| crystal | space group | functional | aggregate shear-wave velocity V_S [km s⁻¹] | Debye temperature from elastic constants [K] |
|---|---|---|---|---|
| Ti6Fe2Co3Ir | I4mm | PET-OMat-S (machine-learned potential) | 2.913 | 408.0 |